Task: estimate the DFT-PBEsol result for V4InAlC2 (P-6m2, #187).
Answer: density of states within about 0.4 eV of the Fermi level 0.601 states/eV per atom

Q: What does DFT-r2SCAN give for Sn3CuAg2 (R-3c, #167)?
A: The density of states within about 0.4 eV of the Fermi level is 0.355 states/eV per atom.

Task: estimate the TPSS result for FeCoNi2 (P4/mmm, #123).
Answer: density of states within about 0.4 eV of the Fermi level 0.704 states/eV per atom, spin polarisation near the Fermi level -45.09 % and largest spin moment on one atom 2.737 μB

Task: estimate the DFT-HSE06 result for TiCoCu2 (P4/mmm, #123).
Answer: density of states within about 0.4 eV of the Fermi level 0.726 states/eV per atom

Q: What does DFT-r2SCAN give for a Co substitutional on Fe (Co_Fe) in Ru2FeAl (R-3m, #166) (1 of 8 replaced)?
A: The density of states within about 0.4 eV of the Fermi level is 0.597 states/eV per atom, the spin polarisation near the Fermi level is -11.92 %, the net spin moment of the cell is 0.160 μB and the largest spin moment on one atom is 3.077 μB.

Q: What does r²SCAN+SOC give for a Sc substitutional on Ta (Sc_Ta) (site 2 of 3) in Ta3Nb2VC6 (P3m1, #156) (1 of 12 replaced) (remark: doubtful: the cells may differ in a second way, such as a distortion that only some of them made, so their differences needn't come from the stated change)?
A: The density of states within about 0.4 eV of the Fermi level is 0.348 states/eV per atom.

Task: estimate the r²SCAN+SOC result for Ag9Zn2Ga (P4/mmm, #123).
Answer: density of states within about 0.4 eV of the Fermi level 0.281 states/eV per atom

Q: What does DFT-r2SCAN give for Y4Cu2ZnGa (R-3m, #166)?
A: The density of states within about 0.4 eV of the Fermi level is 0.706 states/eV per atom.

Task: estimate the OFR2 result for W4BC (P2/c, #13) ((100)-plane biaxial strain: +1.5%).
Answer: density of states within about 0.4 eV of the Fermi level 0.444 states/eV per atom

Q: What does LAK give for Pd12AlCd3 (Im-3m, #229)?
A: The density of states within about 0.4 eV of the Fermi level is 0.781 states/eV per atom.

Q: What does DFT-HSE06 give for V5NbC2N4 (Amm2, #38)?
A: The density of states within about 0.4 eV of the Fermi level is 0.233 states/eV per atom.

Task: estimate the DFT-HSE06 result for ZrNbMo2SiGe (P2_1, #4) ((2+2) SL).
Answer: density of states within about 0.4 eV of the Fermi level 0.461 states/eV per atom

Task: estimate the DFT-PBEsol result for Ni2AgCu6Sn3 (Imm2) (at 20 GPa).
Answer: density of states within about 0.4 eV of the Fermi level 0.350 states/eV per atom

Q: What does rev-vdW-DF2 give for Cl substituting for S (next to 2 Hf and 1 Zr) in HfZr2S3Te3 (P1) (1 in 12)?
A: The density of states within about 0.4 eV of the Fermi level is 0.268 states/eV per atom.

Task: estimate the DFT-PBEsol result for Ag2PdAu9 (C2/m, #12).
Answer: density of states within about 0.4 eV of the Fermi level 0.311 states/eV per atom

Task: estimate the GFN1-xTB (tight binding) result for an In substitutional on Ge (In_Ge) (site 4 of 12) in SnGe6Si (Cm, #8) (1 of 36 replaced).
Answer: density of states within about 0.4 eV of the Fermi level 0.124 states/eV per atom